DFT results

r2SCAN gives Y<sub>12</sub>Cu<sub>5</sub>Bi in Immm an energy above hull of 21 meV/atom, a cohesive energy of 4.20 eV/atom, a states at Fermi level of 0.79 per eV per atom, an unenhanced Sommerfeld coefficient of 33.7 mJ/(mol K²), a density of 5.59 g/cm³ and a formation energy with spin-orbit coupling of -0.238 eV/atom.
r²SCAN+rVV10, harmonic, at constant volume gives barium thorate (BaThO<sub>3</sub>) in R3c a harmonic heat capacity at 298 K by r2SCAN of 109.5 J/(mol K).
r2SCAN predicts that PaNp<sub>2</sub>O<sub>6</sub> in Immm has an energy above hull of 3 meV/atom, a cohesive energy of 7.39 eV/atom, a states at Fermi level of 0.37 per eV per atom, an unenhanced Sommerfeld coefficient of 7.83 mJ/(mol K²), a density of 10.93 g/cm³ and a formation energy with spin-orbit coupling of -3.801 eV/atom.
r²SCAN, harmonic gives MoGeSi in Pnma a ratio of the lowest phonon gap's upper edge to its lower (1 if there is no gap) by r2SCAN of 1.02, a zero-point energy by r2SCAN of 44.2 meV per atom and a vibrational entropy at 298 K by r2SCAN of 72.6 J/(mol K).
PBEsol, harmonic gives Re<sub>3</sub>Ni in Pm-3m (element: Ni) a ratio of the lowest phonon gap's upper edge to its lower (1 if there is no gap) by PBEsol of 1.19, a zero-point energy by PBEsol of 29.0 meV per atom, a vibrational entropy at 298 K by PBEsol of 134.8 J/(mol K), a mean frequency of Ni's vibrations by PBEsol of 213 cm⁻¹, a mean force constant of Ni by PBEsol of 160 N/m and a root-mean-square displacement of Ni along one axis at 0 K by PBEsol of 0.0375 Å.
r2SCAN predicts that MnScAlS4 in Imma has a vibrational entropy (50 K) of 12.6 J/(mol K), a vibrational entropy (100 K) of 50.4 J/(mol K), a vibrational entropy (200 K) of 127.4 J/(mol K), a vibrational entropy (298 K) of 186.2 J/(mol K), a vibrational entropy (600 K) of 300.3 J/(mol K) and a vibrational entropy (1000 K) of 387.8 J/(mol K).
r2SCAN gives HfIr<sub>4</sub>Zn<sub>2</sub>Sn in P4/mmm an energy above hull of 55 meV/atom, a cohesive energy of 5.65 eV/atom, a states at Fermi level of 0.25 per eV per atom, an unenhanced Sommerfeld coefficient of 4.72 mJ/(mol K²), a density of 16.21 g/cm³ and a formation energy with spin-orbit coupling of -0.494 eV/atom.
r²SCAN+rVV10 predicts that Ca<sub>3</sub>AsP in P2<sub>1</sub>/c has an isochoric heat capacity (50 K) of 31.0 J/(mol K), an isochoric heat capacity (100 K) of 76.5 J/(mol K), an isochoric heat capacity (200 K) of 108.5 J/(mol K), an isochoric heat capacity (298 K) of 117.0 J/(mol K), an isochoric heat capacity (600 K) of 122.5 J/(mol K) and an isochoric heat capacity (1000 K) of 124.0 J/(mol K).